Simulation summary

r2SCAN run on CaPdGe3 (No. 107) finished: unit cell volume = 198.0 Å³, number of formula units Z = 2
r2SCAN run on Cu3GeO5 (No. 10) finished: unit cell volume = 735.8 Å³, number of atoms in the cell = 72, volume per atom = 10.22 Å³
PET-OMAD-S (machine-learned potential) run on Hg2SSe (P63mc) finished: unit cell volume = 216.2 Å³, number of formula units Z = 2
PET-OMat-S (machine-learned potential) run on TiNbGe (No. 129) finished: unit cell volume (Z = 2) = 99.46 Å³
HSE06 run on Ti2CuIn (No. 123) finished: unit cell volume = 67.08 Å³, number of atoms in the cell = 4, volume per atom = 16.77 Å³
r2SCAN+D3(BJ)-ATM run on MgZrTiO5 (No. 36) finished: unit cell volume = 394.3 Å³, number of atoms in the cell = 32
HSE06 run on AuZn2 (No. 12) finished: unit cell volume (12 atoms) = 188.3 Å³
PET-OMat-S (machine-learned potential) run on L11 NiCu (No. 166) finished: unit cell volume (hexagonal axes, 6 atoms) = 66.99 Å³, volume per atom = 11.17 Å³
TM run on Nb5V2 (No. 166) finished: unit cell volume (hexagonal axes) = 348.3 Å³, number of formula units Z = 3
r2SCAN run on Cu6SnTeS8 (No. 216) finished: unit cell volume = 1238 Å³, number of formula units Z = 4
r2SCAN+D3(BJ) run on C10H10Cl2HgN6O2 (P-1) finished: unit cell volume = 337.7 Å³, number of atoms in the cell = 31
r2SCAN+D4 run on TiAsI3Cl4 (No. 186) finished: unit cell volume = 675.2 Å³, number of formula units Z = 2